Compound	Space group	System	Theory	Result
VFe2Al5	I4/mmm	-	r²SCAN	average Bader volume of V 14.9 Å^3; average Bader volume of Fe 16.8 Å^3; average Bader volume of Al 12.1 Å^3
FeNi2Ge3	Pnma	(010) facet	GGA-PBEsol	E_vac − EF 4.60 eV